First-principles data

Crystal & Space group & Case & Functional & Remark & Result \\
\hline
amorphous Zn-Si-W-O (cation ratio Zn:Si:W = 58:30:12) & - & - & r²SCAN+rVV10 & a learned potential made the glass & average Born effective charge of O -1.83 e; average Born effective charge of Si 3.28 e; average Born effective charge of W 4.95 e; average Born effective charge of Zn 2.16 e \\
CaSr$_2$F$_6$ & Immm & - & r2SCAN meta-GGA & - & electronic contribution to the dielectric constant 2.17; ε$_{ion}$ 4.88; n 1.47; linear birefringence 0.001; reflectance in the transparent region below the gap 0.037; electronic polarisability 9.20 Å³ per formula unit \\
BaCu2F6 & P21/m & - & r²SCAN and HSE06 & - & ω$_{LO}$,max 548 cm^-1 \\
BaSi & Cmcm & - & r²SCAN + spin-orbit coupling & The undoped crystal's own electrons and holes change the coefficient by 10 μV/K or more up to 10²⁰ per cm³ at 300 K, up to 10²⁰ at 600 K and up to 10²¹ at 900 K, and the second set's often at heavier doping and lower temperature too. Those values, of which some even have their sign reversed, hang on the overlap, and on giving electrons and holes the same relaxation time. r2SCAN can close a real gap. HSE06 gives these bands no gap & intrinsic electron or hole concentration at 300 K 3.4e+20 per cm³; intrinsic electron or hole concentration at 600 K 4.1e+20 per cm³; intrinsic electron or hole concentration at 900 K 5.2e+20 per cm³ \\
orthorhombic V$_2$MoO$_8$(010) deposited on tetragonal InGaP$_2$(100) [zincblende (110)] & - & - & r²SCAN+rVV10 & - & minimum interfacial distance 1.64 Å \\
Ga$_3$Pd$_7$ & C2/m & - & r2SCAN meta-GGA & - & shear modulus μ 55.0 GPa; elastic modulus 149 GPa; Poisson's ratio (μ) 0.35; ρ$_{calc}$ 10.8 g/cm3; bulk modulus B 167 GPa; universal anisotropy index (5G_V/G$_R$ + K$_V$/K$_R$ − 6) 0.20 \\
Bi$_2$Te$_3$ & C2/m & n-type carriers & HSE06 + spin-orbit coupling & - & thermoelectric power (TEP) at 600 K with doping of 1e+18 per cubic centimetre -66 μV/K; thermoelectric power (TEP) at 600 K with doping of 1e+19 per cubic centimetre -145 μV/K; thermoelectric power (TEP) at 600 K with doping of 1e+20 per cubic centimetre -105 μV/K; thermoelectric power (TEP) at 600 K with doping of 1e+21 per cubic centimetre -27 μV/K \\
ordered In$_{0.2}$Ga$_{0.2}$Al$_{0.6}$Sb & Imm2 & - & PET-OMat-S (machine-learned potential) & - & K$_0$ 44 GPa \\
Mg4CdBeS6 & P2/m & - & SCAN & - & formation energy -1.29 eV/atom \\
AlCu$_3$As$_2$ & I$\bar{4}$2d & - & r²SCAN+rVV10 & - & formation energy -0.04 eV/atom \\
HfCaLi$_2$Se$_4$ & P2/m & - & r2SCAN meta-GGA & - & hull distance 49 meV/atom; energy of cohesion 4.39 eV/atom; ρ$_{calc}$ 5.17 g/cm3; ΔH$_f$ (incl. SOC) -1.677 eV/atom \\
K3GeSe3 & C2/m & -3.6% biaxial strain in the (010) plane, other dimensions held & PET-MAD-S 1.6+D3(BJ) (machine-learned potential) & - & strain-induced change in total energy 15.47 meV/atom; average in-plane normal stress (+ tensile, − compressive) -2.448 GPa \\
YTlCs$_2$Br$_6$ & P2$_1$/c & - & r²SCAN+rVV10 & - & hull distance 22 meV/atom; energy of cohesion 3.62 eV/atom; ρ$_{calc}$ 4.40 g/cm3; ΔH$_f$ (incl. SOC) -1.887 eV/atom \\
tetragonal zirconia-structured hafnium oxide (101)–tantalum(110) interface & - & - & r²SCAN+rVV10 with HSE06 band edges & - & Schottky barrier to the conduction band 2.00 eV \\
ilmenite-type MgSiO$_3$ & - & -4.5% uniaxial strain along [1-100], other dimensions held & AK13 & - & electron band mass 0.48 mₑ \\
Sc8CoSn2 & Immm & - & r2SCAN meta-GGA & - & N(E$_F$) including spin-orbit coupling 0.89 per eV per atom \\
A15 Mo3Pt & Pm-3n & - & r2SCAN meta-GGA & - & ε′(633 nm) -9.3; imaginary dielectric function ε$_2$(633 nm) 46 \\
Sc$_2$Sr$_3$O$_5$Te & P4/mmm & - & AM05 & - & cell volume per atom 17.2 Å^3/atom \\
HfRb$_2$Si$_2$O$_7$ & P2$_1$/m & - & r2SCAN meta-GGA & - & energy separation between the two highest valence bands 0.01 eV \\
Cu$_4$YGe$_2$ & P4$_2$/mnm & - & r2SCAN meta-GGA & - & worst-axis ρ$_{0λ}$ 23.3 ×10⁻¹⁶ Ω m² \\
HfSi5N8 & I-4 & - & DFT (PBEsol) & - & electron band mass 0.82 mₑ \\
CrLiRbTe$_3$ & P2$_1$/m & - & r²SCAN+rVV10 & - & calculated band gap including spin-orbit coupling 0.00 eV \\
Ga$_2$InN$_3$ & Cmc2$_1$ & - & r2SCAN meta-GGA & - & refractive index n$_a$ (E ∥ a) 2.467; n$_b$ 2.469; n (E ∥ c) 2.496 \\
Mg$_2$SrO$_3$ & Immm & hole carriers & HSE06 + spin-orbit coupling & - & thermoelectric power (TEP) at 300 K with doping of 1e+18 per cubic centimetre 513 μV/K; thermoelectric power (TEP) at 300 K with doping of 1e+19 per cubic centimetre 317 μV/K; thermoelectric power (TEP) at 300 K with doping of 1e+20 per cubic centimetre 141 μV/K; thermoelectric power (TEP) at 300 K with doping of 1e+21 per cubic centimetre 64 μV/K \\